Formula & Space group & Case & Theory & Result \\
\hline
MgZnO$_2$ & No. 166 & (11$\bar{2}$0) plane strained biaxially by +1.5%, remaining dimensions unchanged & GGA-PBEsol & mean distance to the closest neighbouring atom 2.128 Å; d$_{min}$(Zn–first shell) 2.155 Å; d$_{max}$ from Zn to its first coordination shell 2.175 Å \\
rock-salt ScS & Fm-3m & (110) surface, 14.6 Å film & GGA-PBEsol & mean distance to the closest neighbouring atom 2.538 Å; slab thickness between the outermost nuclei 12.97 Å; minimum atomic pair distance r$_{min}$ 2.433 Å \\
InAl$_4$Sb$_5$ (11$\bar{2}$0) & No. 160 & 4.4 Å thick & GGA-PBEsol & mean distance to the closest neighbouring atom 2.643 Å; slab thickness between the outermost nuclei 3.102 Å; minimum atomic pair distance r$_{min}$ 2.622 Å \\
Ge$_2$PBr & - & two-dimensional crystal, under an in-plane biaxial strain of -1% & GGA-PBEsol & mean distance to the closest neighbouring atom 2.479 Å; thickness t measured between outermost atomic centres 8.517 Å; d$_{min}$(Br–first shell) 2.656 Å; d$_{max}$ from Br to its first coordination shell 2.656 Å \\
Si2GeSn & P-4m2 & +1.6% uniaxial strain along [110], other dimensions held & GGA-PBE & mean distance to the closest neighbouring atom 2.511 Å; d$_{min}$(Sn–first shell) 2.602 Å; d$_{max}$ from Sn to its first coordination shell 2.602 Å \\
KInTe$_2$ (101) & No. 140 & 5.7 Å thick & GGA-PBE & mean distance to the closest neighbouring atom 3.020 Å; slab thickness between the outermost nuclei 4.156 Å; minimum atomic pair distance r$_{min}$ 2.831 Å \\
PdNiGeSi (010) & No. 31 & 17.2 Å thick & GGA-PBE & mean distance to the closest neighbouring atom 2.386 Å; slab thickness between the outermost nuclei 16.27 Å; minimum atomic pair distance r$_{min}$ 2.288 Å \\
β-Mg$_2$Si & - & uniaxially strained by -2.25% along [110], zero transverse strain & GGA-PBEsol & mean distance to the closest neighbouring atom 2.701 Å; d$_{min}$(Mg–first shell) 2.701 Å; d$_{max}$ from Mg to its first coordination shell 2.732 Å \\
MnCdPI (11$\bar{2}$0) & No. 156 & 3.9 Å thick & GGA-PBE & mean distance to the closest neighbouring atom 2.582 Å; slab thickness between the outermost nuclei 3.045 Å; minimum atomic pair distance r$_{min}$ 2.449 Å \\
GeCrTe3 & - & sheet, +3.6% biaxial strain in its plane & GGA-PBE & mean distance to the closest neighbouring atom 2.648 Å; thickness t measured between outermost atomic centres 3.323 Å; d$_{min}$(Ge–first shell) 2.415 Å; d$_{max}$ from Ge to its first coordination shell 2.671 Å \\
β-cristobalite SiO$_2$ & No. 122 & (110) plane strained biaxially by -4.5%, remaining dimensions unchanged & r²SCAN & mean distance to the closest neighbouring atom 1.611 Å; d$_{min}$(O–first shell) 1.611 Å; d$_{max}$ from O to its first coordination shell 1.611 Å \\
claudetite (As$_2$O$_3$) & No. 14 & two-dimensional crystal, number of layers: 2 & PBE+D3(BJ) & mean distance to the closest neighbouring atom 1.812 Å; thickness t measured between outermost atomic centres 10.41 Å; average spacing between neighboring layers 6.465 Å \\
MgZnAsCl & No. 156 & two-dimensional crystal, number of layers: 2 & PBE+D3(BJ) & mean distance to the closest neighbouring atom 2.465 Å; thickness t measured between outermost atomic centres 10.34 Å; average spacing between neighboring layers 6.714 Å \\
NbO2 & I41/amd & -1.5% biaxial strain in the (001) plane, other dimensions held & r²SCAN & mean distance to the closest neighbouring atom 1.977 Å; d$_{min}$(O–first shell) 1.977 Å; d$_{max}$ from O to its first coordination shell 2.159 Å \\
SnSi$_3$ & No. 42 & (001) plane strained biaxially by +1%, remaining dimensions unchanged & r²SCAN & mean distance to the closest neighbouring atom 2.432 Å; d$_{min}$(Si–first shell) 2.386 Å; d$_{max}$ from Si to its first coordination shell 2.641 Å \\
TiRuAgGa & No. 119 & at the lattice parameters of TiRuAgAl & GGA-PBEsol & mean distance to the closest neighbouring atom 2.641 Å; mean distance d$_{avg}$ of the 12 nearest atoms from the Ga site 2.767 Å \\